Computed values

* GaAlS2Te [Pmm2]: GGA-PBEsol unit-cell volume 503.1 Å³, number of atoms in the cell 20, volume per atom 25.16 Å³
* In5IrLa [P4/mmm]: HSE unit-cell volume 168.9 Å³, number of formula units Z 1, volume per atom 24.12 Å³
* γ-MoC: MACE-MPA-0 (machine-learned potential) unit-cell volume 20.56 Å³, number of formula units Z 1, volume per atom 10.28 Å³
* CuPtWTi [Pmmm]: WC unit-cell volume (Z = 1) 57.36 Å³
* WNb3 [Cmme]: r²SCAN unit-cell volume 557.4 Å³, number of atoms in the cell 32
* TlInBrCl [R3m]: r2SCAN+rVV10 unit-cell volume (hexagonal axes, 12 atoms) 398.8 Å³
* Ti3KCl6 [P-31m]: r2SCANh unit-cell volume (Z = 1) 258.2 Å³, volume per atom 25.82 Å³
* GeS2 [I-42d]: r²SCAN unit-cell volume (12 atoms) 290.8 Å³
* Nb2SnZnO8 [C2/c]: r²SCAN unit-cell volume 549.1 Å³, number of formula units Z 4
* Mn4O7 [P-1]: r2SCAN+U unit-cell volume (22 atoms) 220.2 Å³
* CuPd2Ta [I4/mmm]: HSE unit-cell volume (8 atoms) 116.2 Å³
* hR24-WB3: vdW-DF3-opt1 unit-cell volume (hexagonal axes, Z = 6) 219.0 Å³
* PbCdMg2SeTe3 [Pm]: r²SCAN unit-cell volume 271.8 Å³, number of formula units Z 1
* ZnInAlTe4 [I-4]: HSE unit-cell volume 460.4 Å³, number of formula units Z 2
* SiHF [Pnma]: r2SCAN+rVV10 unit-cell volume 167.6 Å³, number of atoms in the cell 12, volume per atom 13.97 Å³
* Au2BaO4 [I41/a]: BEEF-vdW unit-cell volume 450.4 Å³, number of formula units Z 4, volume per atom 16.08 Å³